Computed values

[r²SCAN with HSE06 band edges] Si(111) covered by Lu3Si5, with O segregated at the interface (remark: this method failed its lab check): electron barrier height = 0.12 eV, hole barrier height = 1.00 eV
[r²SCAN with HSE06 band edges] c-BN(001) covered by LaPd5 (remark: this method failed its lab check): electron barrier height = 4.14 eV, hole barrier height = 1.64 eV
[r²SCAN with HSE06 band edges] InP(001) covered by Yb3Si5 (remark: this method failed a lab check: a barrier's change between two contacts on one III–V crystal; this method failed a lab check: a barrier's change between two nitrides or other such compounds on Si or Ge): electron barrier height = 0.32 eV, hole barrier height = 1.01 eV
[r²SCAN+rVV10 with HSE06 band edges] Pmmn Cu3Sn(100) on C2/c Ta2O5(100) (remark: this method failed a lab check: a barrier's change between two metals on one substrate): electron barrier height = 0.50 eV, hole barrier height = 4.19 eV
[r²SCAN+rVV10 with HSE06 band edges] W(110) on top of La2SiO5(−101): electron barrier height = 2.40 eV
[r²SCAN with HSE06 band edges] BeTe(001) covered by HfB2 (remark: this method failed a lab check: a barrier's change between two contacts on one III–V crystal; this method failed a lab check: a barrier's change between two nitrides or other such compounds on Si or Ge): electron barrier height = 1.09 eV, hole barrier height = 1.31 eV
[r²SCAN+rVV10 with HSE06 band edges] cubic NdTe(100) deposited on orthorhombic AlGaN2(010) [wurtzite (10-10)] (remark: this method failed a lab check: a barrier's change between two metals on one substrate; 4f levels left out): electron barrier height = 1.93 eV, hole barrier height = 2.45 eV
[r²SCAN with HSE06 band edges] Si(111) covered by NiSi, with Te segregated at the interface (remark: this method failed its lab check): electron barrier height = 0.47 eV, hole barrier height = 0.64 eV